Formula & Symmetry & Case & Method & Result \\
\hline
cubic MgNi$_{2}$Sb & #225 & substitutional silver on the nickel site, 1 in every 16 substituted & PBEsol+DMFT & largest screened d-shell local moment in the paramagnetic phase 0.051 μB; largest instantaneous d-electron local moment 0.864 μB \\
TaMo3S4Te4 & Pm & - & r2SCAN+rVV10 & lattice constant a 5.849 Å; lattice parameter b 3.367 Å; c 13.65 Å \\
orthorhombic Sc$_{2}$Ge$_{5}$ & #59 & - & r²SCAN & E$_{form}$ -0.47 eV per atom \\
GaB3Sb3As & Pmm2 & - & GGA-PBEsol & aggregate shear-wave velocity V$_{S}$ 3.440 km s⁻¹; Debye temperature Θ$_{D}$ from the average sound velocity 423.9 K \\